First-principles data

Calculations on an yttrium self-interstitial (Y$_\text{i}$) in Y$_{2}$Se$_{3}$ in No. 70 (in the growth regime where the defect forms most readily) with r2SCAN+rVV10 with HSE06 band edges (remark: further charges may be stable) yield a formation energy with the Fermi level at midgap of -2.15 eV.

With HSEsol, we obtain for Cs$_{7}$CaHg$_{4}$Ge$_{4}$Te$_{16}$ in No. 1 a D$_{calc}$ of 5.81 g/cc and an E$_{compound}$ − E$_{competing}$ phases of 61 meV/atom.

With r²SCAN, we obtain for Ga2TaSbO8 in Cmmm an electron m* (∥ c) of 0.35 m0, an electron effective mass along a of 0.83 m0 and an effective mass of electrons along the crystallographic b axis of 2.1 m0.

Calculations on HfAuZn in No. 194 with r²SCAN yield a resistivity–mean free path product along the worst axis of 19.9 ×10⁻¹⁶ Ω m².

With r2SCAN+rVV10, we obtain for I41md NbAs(101) on P63/mmc CuS(0001) an interfacial work of separation of 2.23 J/m², a shortest film–substrate distance of 2.35 Å and a contact potential across the interface of 0.76 eV.

Calculations on Nb2Co4Si3 in P-3m1 (on the lattice of Nb2Co4Al3) with PBEsol+DMFT yield a max. long-lived d moment (PM state) of 0.684 Bohr magnetons, a largest instantaneous d-shell moment m$_{inst}$ of 1.702 Bohr magnetons and a quasiparticle mass renormalisation of 1.913.

Calculations on KLaSiSe$_{4}$ in No. 4 with r2SCAN+rVV10 yield an rms displacement u$_{rms}$ of Si along [100] at T = 298 K of 0.107 Å, a root mean square displacement (RMSD) of Si along the crystallographic b axis at 298 K of 0.111 Å, an rms displacement of Si along c at 298 K of 0.117 Å, an rms displacement u$_{rms}$ of Se along [100] at T = 298 K of 0.125 Å, a root mean square displacement (RMSD) of Se along the crystallographic b axis at 298 K of 0.138 Å and an rms displacement of Se along c at 298 K of 0.123 Å.

With r²SCAN, we obtain for CuSnF$_{6}$ in No. 2 an elastic constant C$_{45}$ of -5.3 GPa, an elastic constant C$_{46}$ of 1.4 GPa and an elastic constant C$_{56}$ of 15.1 GPa.

Calculations on ZrTiSn$_{2}$S$_{2}$Se$_{6}$ in No. 8 with rVV10 yield a ΔE$_{f}$ of -0.81 eV atom⁻¹.

Calculations on InGaSb$_{2}$(100) [zincblende (110)] grown on Rb$_{2}$S$_{5}$(001) with r2SCAN+rVV10 with HSE06 band edges yield a valence band lineup (film measured from the substrate) of 1.93 eV and a conduction band lineup (film measured from the substrate) of -0.71 eV.

Calculations on NbBeSi in P63/mmc (spin-orbit: if heavy) with r2SCAN with the coupling to phonons yield a r2SCAN electronic specific heat coefficient γ, including any spin-orbit correction of 3.15 mJ/(mol K²).

With PBEsol+SOC, we obtain for Cd$_{3}$N in No. 187 a N(E) within ~0.2 eV of E$_{F}$ of 0.544 states/eV per atom.

With r²SCAN, we obtain for PtPd$_{2}$Tl in No. 123 a cell volume per atom of 16.7 A^3/atom.

With r²SCAN, we obtain for the La 3d core level of La$_{2}$BiO$_{2}$ in No. 139 (reference: fcc lanthanum, in space group 225) a core-level shift in the initial-state approximation of -0.87 eV.

Calculations on delafossite CuAlO$_{2}$ in No. 166 (temperature: 300) with Boltzmann equation in the hybrid HSE06 yield a κ$_{l}$,avg (HSE06, T = 300 K) of 60.7 W m-1 K-1, a lattice contribution to the thermal conductivity at 300 K, minimized over direction (Boltzmann equation, HSE06 hybrid functional) of 53.08 W m-1 K-1, a κ$_{ph}$ anisotropy ratio (max/min, 300 K, HSE06-BTE) of 1.43, an average phonon linewidth-to-frequency ratio at 300 K from the Boltzmann transport equation with HSE06 of 0.86 % and an off-diagonal fraction κ$_{OD}$/κ$_{L}$ at 300 K from phonon Boltzmann transport at the HSE06 level of 0.24 %. Experimentally, CuAlO2 (R-3m) has a thermal conductivity of 3.5 W/(m K) (delafossite, 298 K, bulk material).

With r2SCAN shifted to the HSE06 gap, we obtain for KBi(SO$_{4}$)$_{2}$ in No. 155 an energy at which direct absorption first reaches 1 per micrometre of 5.92 eV, a theoretical offset of the absorption onset above the band gap of 0.03 eV, an energy at which direct absorption first reaches 10 per micrometre of 5.93 eV, an α$_{direct}$ at λ = 589 nm of 0.00 per μm and an ideal solar cell efficiency for a 0.5 μm thick absorber with direct absorption only of 0.0 %.

With r2SCAN shifted to the HSE06 gap, we obtain for Rb$_{3}$ScSi$_{2}$O$_{7}$ in No. 194 an energy at which direct absorption first reaches 1 per micrometre of 6.22 eV, a theoretical offset of the absorption onset above the band gap of 0.74 eV, an energy at which direct absorption first reaches 10 per micrometre of 6.46 eV, an α$_{direct}$ at λ = 589 nm of 0.00 per μm and an ideal solar cell efficiency for a 0.5 μm thick absorber with direct absorption only of 0.0 %.

With r2SCAN+U and HSE06, we obtain for MnGa$_{4}$O$_{8}$ in No. 12 an electronic part of the relative permittivity (ε$_{el}$) of 4.17, an ε$_{ionic}$ of 7.35, a refractive index (RI) of 2.04, a birefringence magnitude of 0.237, a normal-incidence reflectivity from ε$_{∞}$ of 0.117 and an electronic polarisability of 17.3 Å³ per formula unit.

Calculations on a Ru/CdZnTe$_{2}$(110) Schottky junction with r²SCAN yield an areal energy density of the interface of 1.65 J/m².

Calculations on Na$_{2}$Yb(CO$_{3}$)$_{2}$F in No. 15 with r²SCAN yield a μ_0M_s of 0.080 T.

Calculations on ZrSnO$_{4}$ in No. 65 (pressure: 4 GPa) with PET-OMAD-S (machine-learned potential) yield a frequency of the lowest Γ-point optical mode (negative values denote imaginary frequencies) of -30.01 cm-1.

With GGA-PBEsol, we obtain for B$_{4}$AlSb$_{3}$As$_{2}$ in No. 44 (uniaxial strain ∥ [001]: +2.25%) a N(E) within ~0.2 eV of E$_{F}$ of 0.109 states/eV per atom, an E$_{strained}$ − E$_{unstrained}$ of 3.603 meV/atom and a uniaxial stress (tension positive) of 2.874 GPa.

Calculations on a (1 1 0)-oriented CsN$_{3}$O$_{4}$ surface in No. 29 (top layer NO, then O, half a layer of N$_{4}$O$_{2}$ and Cs) with r²SCAN yield a displacement of surface oxygen atoms away from the middle of the slab of -0.20 Å and a displacement of surface nitrogen atoms away from the middle of the slab of -0.46 Å.

With r²SCAN, we obtain for Pt2AuB in R3m a resistivity–mean free path product along the worst axis of 18.0 ×10⁻¹⁶ Ω m².

Calculations on VCrMnSi in F-43m with r²SCAN yield a magnetic moment of 0.50 Bohr magnetons per atom.

Calculations on NaCeSn$_{2}$Cl$_{8}$ in No. 2 with r2SCAN+U yield a m*$_{DOS}$ (electrons) of 22 m0, a CB effective density of states at 300 K of 2.6e+21 per cm³, a gap to the next-higher conduction band in the same spin channel of 0.00 eV, an energy separation to the opposite-spin conduction band minimum of 0.80 eV, a valence band DOS mass of 21 m0 and a N$_{v}$ at 300 K of 2.5e+21 per cm³.

With r²SCAN, we obtain for Ba$_{3}$B$_{6}$O$_{11}$(OH)$_{2}$ in No. 7 an average net Bader charge per Ba atom of 1.67 e, an average net Bader charge per H atom of 0.61 e, an average net Bader charge per B atom of 2.43 e and an average net Bader charge per O atom of -1.60 e.

With HSE, we obtain for a pair made of titanium-site niobium and the oxygen vacancy (Nb$_\text{Ti}$–V$_\text{O}$) in rutile (TiO$_{2}$) (remark: sensitive to the host's soft mode) a metastable (+1/+2) double donor level above the valence band of 3.13 eV, a metastable (+1/+2) double donor level below the conduction band of 0.26 eV, a metastable (0/+1) donor level above the valence band of 3.14 eV and a metastable (0/+1) donor level below the conduction band of 0.24 eV.

Calculations on RbPtOsO6 in Imma with r²SCAN yield an average Bader volume of Rb of 27.4 Å³, an average Bader volume of Pt of 12.2 Å³, an average Bader volume of Os of 9.5 Å³ and an average Bader volume of O of 13.1 Å³.

With r²SCAN, we obtain for Ag$_{4}$Sb in No. 87 a density of states at the Fermi energy of 0.29 per eV per atom.

With r2SCAN shifted to the HSE06 gap, we obtain for CdZnS$_{2}$ in No. 31 a static index of refraction (electronic only) of 2.29, an electronic part of the relative permittivity (ε$_{el}$) of 5.24, a real refractive index (589 nm) of 2.41, a Δn(λ → ∞) of 0.031, a birefringence value (Δn) at λ = 589 nm of 0.031 and an energy at which direct absorption first reaches 1 per micrometre of 2.71 eV.

Calculations on LiThIr$_{4}$ in No. 216 with r²SCAN yield a ΔE$_{f}$ of -0.59 eV atom⁻¹.